crystal	symmetry	system	functional	maximum power factor per unit relaxation time (PF/τ) at 300 K [×10¹⁰ W/(m K² s)]	maximum power factor per unit relaxation time (PF/τ) at 600 K [×10¹⁰ W/(m K² s)]	maximum power factor per unit relaxation time (PF/τ) at 900 K [×10¹⁰ W/(m K² s)]
bismuth vanadate	Pbcn	electrons in the conduction band	r2SCAN with spin–orbit coupling	28	44	51